According to r2SCAN, Al2MnSi (P63/mmc) has a cell volume (8 atoms) of 109.2 Å³.
According to LDA, AlO4V (Cmcm) has a cell volume of 250.5 Å³ and a number of formula units Z of 4.
At the r2SCAN level, La3Al2I4 (P21/m) shows a cell volume (18 atoms) of 683.3 Å³.
At the r2SCAN+D3(BJ)+SOC level, SbSi (R3m) shows a cell volume (hexagonal axes, Z = 6) of 338.7 Å³.
At the r2SCAN+SOC level, Bi3Ga5PSb (R3m) shows a cell volume (hexagonal axes, 30 atoms) of 871.4 Å³.
At the SevenNet-0 (machine-learned potential) level, Ge2SnTe4 (C2/m) shows a cell volume (14 atoms) of 443.6 Å³.
According to PBEsol, Cu2HfIn (Fm-3m) has a cell volume (Z = 4) of 251.3 Å³.
At the PBEsol level, InAlBP3 (Cm) shows a cell volume of 220.7 Å³ and a number of atoms in the cell of 12.
According to vdW-DF-C09, AlO3Sc (R3c) has a cell volume (hexagonal axes, 30 atoms) of 294.0 Å³.
According to r2SCAN, Ca2Pt3Zn (R-3m) has a cell volume (hexagonal axes) of 330.3 Å³ and a number of atoms in the cell of 18.
According to rev-vdW-DF2, FePtSe (P-3m1) has a cell volume (6 atoms) of 104.2 Å³ and a volume per atom of 17.37 Å³.
At the PBEsol+D3(BJ) level, BaMgTe2 (R3m) shows a cell volume (hexagonal axes, Z = 3) of 378.4 Å³.
According to revPBE0, AgPRb2 (Cmcm) has a cell volume of 529.1 Å³ and a number of atoms in the cell of 16.
At the r2SCAN level, Mg (Im-3m) shows a cell volume of 45.17 Å³ and a number of atoms in the cell of 2.
According to rev-vdW-DF2, 1T-SSeSn has a cell volume of 75.20 Å³ and a number of formula units Z of 1.
According to r2SCAN, CoNZr3 (Cmcm) has a cell volume of 323.6 Å³ and a number of atoms in the cell of 20.